{"formula": "Ca2Mg3Al", "sg": "R-3m", "xc": "PET-OMAD-S (machine-learned potential)", "unit-cell volume (hexagonal axes, Z = 3) [Å³]": 461.5}
{"formula": "Na5BiTe4", "sg": "Immm", "xc": "r2SCAN+rVV10", "unit-cell volume (20 atoms) [Å³]": 674.4, "volume per atom [Å³]": 33.72}
{"formula": "Ba5Sr3Au4", "sg": "Cm", "xc": "r2SCAN", "unit-cell volume [Å³]": 1139, "number of formula units Z": 2}
{"formula": "Cu2CdSiSe2S2", "sg": "C2", "xc": "r2SCAN", "unit-cell volume [Å³]": 329.9, "number of atoms in the cell": 16}
{"formula": "Ca3FeCu2O6", "sg": "C2/m", "xc": "PBEsol", "unit-cell volume (Z = 2) [Å³]": 277.3, "volume per atom [Å³]": 11.55}
{"formula": "TlYbF3", "sg": "Pm-3m", "xc": "SevenNet-l3i5 (machine-learned potential)", "unit-cell volume [Å³]": 88.50, "number of formula units Z": 1, "volume per atom [Å³]": 17.70}
{"formula": "Zn2STe", "sg": "R3m", "xc": "Stillinger-Weber (force field)", "unit-cell volume (hexagonal axes) [Å³]": 291.4, "number of formula units Z": 3, "volume per atom [Å³]": 24.28}
{"formula": "sodium biselenate", "sg": "P21/c", "xc": "PBE", "unit-cell volume (Z = 4) [Å³]": 388.7}
{"formula": "NiAgPd2Al2", "sg": "P3m1", "xc": "r2SCAN", "unit-cell volume [Å³]": 85.18, "number of formula units Z": 1, "volume per atom [Å³]": 14.20}
{"formula": "alpha-Pb3V2O8", "sg": "C2", "xc": "r2SCAN", "unit-cell volume [Å³]": 397.8, "number of atoms in the cell": 26}
{"formula": "VWGe2Si2", "sg": "P4mm", "xc": "MS-PBEl", "unit-cell volume (6 atoms) [Å³]": 83.03}
{"formula": "As2Te3", "sg": "P21/c", "xc": "r2SCAN+D4", "unit-cell volume [Å³]": 627.6, "number of atoms in the cell": 20, "volume per atom [Å³]": 31.38}
{"formula": "Sr2PdAuAl4", "sg": "Amm2", "xc": "r2SCAN", "unit-cell volume (Z = 2) [Å³]": 365.0}
{"formula": "AgScGeS4", "sg": "I-4", "xc": "PET-OMAD-S (machine-learned potential)", "unit-cell volume (Z = 2) [Å³]": 339.2}
{"formula": "La2ScLuO6", "sg": "P3m1", "xc": "PBE", "unit-cell volume [Å³]": 145.3, "number of formula units Z": 1}
{"formula": "Ni3Cu4", "sg": "C2/m", "xc": "MEAM (force field)", "unit-cell volume [Å³]": 163.3, "number of formula units Z": 2}
{"formula": "L21 AuCuZn2", "xc": "MACE-MPA-0 (machine-learned potential)", "unit-cell volume (Z = 4) [Å³]": 235.7}
{"formula": "ZnBe4PoTe4", "sg": "R3m", "xc": "r2SCAN+rVV10", "unit-cell volume (hexagonal axes) [Å³]": 721.8, "number of formula units Z": 3}
{"formula": "IrSi4O10", "sg": "P4/ncc", "xc": "vdW-DF2", "unit-cell volume [Å³]": 843.4, "number of atoms in the cell": 60}
{"formula": "BaSn2S3", "sg": "I4/mmm", "xc": "HSE06", "unit-cell volume [Å³]": 332.4, "number of formula units Z": 2}
{"formula": "VSiC2", "sg": "P3m1", "xc": "PBE", "unit-cell volume (8 atoms) [Å³]": 88.27}
{"formula": "La4NiN", "sg": "Cmcm", "xc": "r2SCAN", "unit-cell volume (Z = 4) [Å³]": 648.0, "volume per atom [Å³]": 27.00}
{"formula": "MoPtNi", "sg": "Imm2", "xc": "PBEsol", "unit-cell volume (6 atoms) [Å³]": 80.83}
{"formula": "YFe11Ga", "sg": "P4/nmm", "xc": "r2SCAN", "unit-cell volume [Å³]": 352.6, "number of atoms in the cell": 26, "volume per atom [Å³]": 13.56}
{"formula": "LuNi2B2C", "sg": "I4/mmm", "xc": "PET-MAD-S 1.6 (machine-learned potential)", "unit-cell volume [Å³]": 124.7, "number of atoms in the cell": 12}
{"formula": "HfTaNiSi2", "sg": "C2/m", "xc": "r2SCAN", "unit-cell volume (20 atoms) [Å³]": 293.2}
{"formula": "AgCd2BO4", "sg": "I-42m", "xc": "PBEsol", "unit-cell volume (16 atoms) [Å³]": 197.2, "volume per atom [Å³]": 12.32}
{"formula": "BaCaPb4", "sg": "Pnma", "xc": "r2SCAN", "unit-cell volume [Å³]": 814.4, "number of formula units Z": 4}
{"formula": "Cd4Zn2Te3S3", "sg": "C2", "xc": "r2SCAN", "unit-cell volume (Z = 2) [Å³]": 666.8, "volume per atom [Å³]": 27.78}
{"formula": "CaMgCu4Si2Se6Te2", "sg": "Cm", "xc": "PET-OMat-S (machine-learned potential)", "unit-cell volume [Å³]": 778.5, "number of atoms in the cell": 32, "volume per atom [Å³]": 24.33}
{"formula": "PaRh2In", "sg": "I4/mmm", "xc": "r2SCAN", "unit-cell volume (Z = 2) [Å³]": 150.3}
{"formula": "Cd4S2SeTe", "sg": "I-42m", "xc": "r2SCAN", "unit-cell volume [Å³]": 456.0, "number of formula units Z": 2, "volume per atom [Å³]": 28.50}